Compound & Symmetry & Method & Result \\
\hline
C5H4MnN2O5 & P2_1 & r2SCAN+rVV10 and HSE06 & maximum longitudinal piezoelectric modulus e 0.17 C/m² \\
LaSnF7 & P2_1 & r2SCAN & maximum longitudinal piezoelectric modulus e 0.32 C/m²; maximum piezoelectric strain constant in shear 9.8 pC/N; highest longitudinal piezoelectric coefficient g 164 mV m/N; largest effective transverse piezoelectric coefficient of a clamped film 0.21 C/m²; (e31,f²/ε)_max 0.78 GPa \\
tetragonal Na3SbS4 & - & r2SCAN & maximum longitudinal piezoelectric modulus e 0.39 C/m²; magnitude of the hydrostatic piezoelectric coefficient dh 0.0 pC/N \\
Cd2TeSe & P-4m2 & r2SCAN+rVV10 and r2SCAN & maximum longitudinal piezoelectric modulus e 0.16 C/m²; highest longitudinal piezoelectric charge constant d 4.1 pC/N; maximum piezoelectric strain constant in shear 7.4 pC/N; magnitude of the hydrostatic piezoelectric coefficient dh 0.0 pC/N; highest longitudinal piezoelectric coefficient g 44.7 mV m/N; maximum thickness-mode electromechanical coupling coefficient k_t² 0.4 % \\
YbMgNiH4 & P213 & r2SCAN & maximum longitudinal piezoelectric modulus e 0.13 C/m²; highest longitudinal piezoelectric charge constant d 1.6 pC/N; maximum piezoelectric strain constant in shear 2.7 pC/N; magnitude of the hydrostatic piezoelectric coefficient dh 0.0 pC/N; highest longitudinal piezoelectric coefficient g 4.3 mV m/N; maximum thickness-mode electromechanical coupling coefficient k_t² 0.0 % \\
ReTeS & F-43m & r2SCAN & maximum longitudinal piezoelectric modulus e 0.08 C/m²; highest longitudinal piezoelectric charge constant d 0.7 pC/N; maximum piezoelectric strain constant in shear 1.2 pC/N; magnitude of the hydrostatic piezoelectric coefficient dh 0.0 pC/N; highest longitudinal piezoelectric coefficient g 5.1 mV m/N; maximum thickness-mode electromechanical coupling coefficient k_t² 0.0 % \\
SrCaSn2O6 & Pmn2_1 & r2SCAN & maximum longitudinal piezoelectric modulus e 0.29 C/m²; highest longitudinal piezoelectric charge constant d 1.6 pC/N; maximum piezoelectric strain constant in shear 3.1 pC/N; magnitude of the hydrostatic piezoelectric coefficient dh 0.4 pC/N; highest longitudinal piezoelectric coefficient g 12.4 mV m/N; maximum thickness-mode electromechanical coupling coefficient k_t² 0.2 % \\
Zn4SiS6 & Cc & r2SCAN & maximum longitudinal piezoelectric modulus e 0.18 C/m²; highest longitudinal piezoelectric charge constant d 2.2 pC/N; maximum piezoelectric strain constant in shear 3.7 pC/N; magnitude of the hydrostatic piezoelectric coefficient dh 0.4 pC/N; highest longitudinal piezoelectric coefficient g 24.6 mV m/N; maximum thickness-mode electromechanical coupling coefficient k_t² 0.3 % \\